DFT results

| Compound | Space group | Method | Remark | ω_max(Γ) [1/cm] |
|---|---|---|---|---|
| rock-salt KH | - | GGA-PBEsol | doubtful; without LO-TO splitting | 470 |
| TiSiC2 | P-4m2 | r²SCAN | without LO-TO splitting | 774 |